Computed values

chalcopyrite zinc silicon phosphide (space group I-42d), hydrogen in an interstitial position, at the allowed chemical potentials that minimize its formation energy
functional: r²SCAN with HSE06 band edges
ΔHf (EF = E_VBM + Eg/2): 1.74 eV

Zr2TiZn5 (space group I4/mmm)
functional: r²SCAN
Vzz(Zr): 1.76 ×10²¹ V/m²
EFG asymmetry parameter η at the Zr site: 0.00
abs(CQ) for Zr: 7.48 MHz
highest-frequency Zr NQR line: 2.24 MHz
Vzz(Ti): -3.14 ×10²¹ V/m²
EFG asymmetry parameter η at the Ti site: 0.00